| formula | symmetry | theory | result |
|---|---|---|---|
| Sr2ScTaO6 | No. 12 | HSE06 hybrid DFT | conventional cell volume 261.2 Å³; number of formula units Z 2; volume per atom 13.06 Å³ |
| KNa2TlBr3Cl | Pm | r2SCAN meta-GGA | unit cell volume 241.3 Å³; number of formula units Z 1 |
| fluorite-type AuGa2 | - | DFT (PBEsol) | volume of the unit cell 225.4 Å³; number of formula units Z 4; volume per atom 18.78 Å³ |
| Rh2ZnSi | P4/mmm | DFT (PBEsol) | volume of the conventional unit cell 51.43 Å³; number of formula units Z 1 |
| Co4TaZrSi4 | C2/m | DFT (PBEsol) | unit cell volume 255.2 Å³; number of atoms in the cell 20 |
| Ag4HClBr2 | No. 10 | SevenNet-0 (machine-learned potential) | unit-cell volume (Z = 1) 166.3 Å³ |
| C14H24Ge2 | No. 12 | r2SCAN+rVV10 | unit cell volume (Z = 2) 776.2 Å³ |
| ordered Sr0.5Ba0.5HfO3 | No. 123 | SevenNet-l3i5 (machine-learned potential) | cell volume V (10 atoms) 145.2 Å³; volume per atom 14.52 Å³ |